## hexagonal Cr₄CN₃ (space group P6̄m2, #187)
r2SCAN results
remark: the magnetic order is undecided
net magnetic moment: 0.15 μB/formula unit

## SiF4 (space group I-43m)
rev-vdW-DF2 results
magnetic moment: 0.00 μB/formula unit

## rhombohedral Sr₃GeS₄ (space group R3m, #160)
r2SCAN results
total spin moment: 0.00 μB per formula unit

## orthorhombic CaBi₄O₉ (space group Cmc2₁, #36)
HSE06 results
total magnetic moment per formula unit: 0.00 μB

## triclinic TlAl₇Si₁₆O₄₀(O₂)₄ (space group P1, #1)
r²SCAN+rVV10 results
magnetic moment per formula unit: 0.00 μB

## Fe9Ga2Al (space group I4/mmm)
WC results
remark: another spin order may be lower
magnetic moment per formula unit: 18.77 μB

## monoclinic TbZrVO₆ (space group P2₁/c, #14)
r2SCAN results
remark: 4f moments left out
total magnetic moment: 0.00 μB per formula unit

## HfV3O8 (space group Immm)
PBEsol results
remark: another spin order may be lower
magnetic moment: 3.00 μB per formula unit

## tetragonal Li₂RhBeP₂ (space group P4̄m2, #115)
r2SCAN results
total spin moment: 0.00 μB/formula unit

## trigonal Al₃SbTe₆ (space group P3̄1c, #163)
r²SCAN+rVV10 results
net magnetic moment: 0.00 μB per formula unit

## monoclinic ScNbN₂ (space group P2₁/m, #11)
r2SCAN results
magnetic moment: 0.00 μB per formula unit

## orthorhombic NbIr₂Fe (space group Cmcm, #63)
r2SCAN results
remark: another spin order may be lower
total magnetic moment: 1.60 μB per formula unit

## orthorhombic YGa₂N₃ (space group Cmc2₁, #36)
r2SCAN results
magnetic moment: 0.00 μB/formula unit

## K3Cu2PdF9 (space group P4/mmm)
r2SCAN results
total magnetic moment: 0.00 μB/formula unit

## monoclinic Ba₂ULi₂S₅ (space group C2/m, #12)
HSE06 results
remark: other calculations of this phase find no net moment
magnetic moment: 2.0 μB per formula unit

## triclinic K₂CoCr₄O₁₄·2H₂O (space group P1̄, #2)
r²SCAN+U results
remark: the magnetic order is undecided
total spin moment: 3.00 μB/formula unit